DFT results

Mo$_3$Rh in Pm$\bar{3}$n / GGA-PBEsol / cell volume V (Z = 2) 119.8 Å³
RuNiAl$_2$ in P4/mmm / GGA-PBE / cell volume V 51.61 Å³ / number of formula units Z 1
TlOF in Imm2 / r2SCAN meta-GGA / cell volume V 406.8 Å³ / number of formula units Z 10
Sc6Zn5Ge in Cmmm / r2SCAN meta-GGA / cell volume V (Z = 2) 441.8 Å³
PdPtGeSi in Pmn2$_1$ / GGA-PBEsol / cell volume V (Z = 2) 123.3 Å³ / volume per atom 15.41 Å³
Cs$_4$KAu$_5$ in R$\bar{3}$m / GGA-PBE / cell volume V (hexagonal axes, 30 atoms) 1460 Å³
BaSm$_2$ZnO$_5$ in Pnma / r2SCAN+D4 / cell volume V 521.6 Å³ / number of atoms in the cell 36
PbS in P63/mmc / r2SCAN meta-GGA / cell volume V 108.0 Å³ / number of formula units Z 2 / volume per atom 27.00 Å³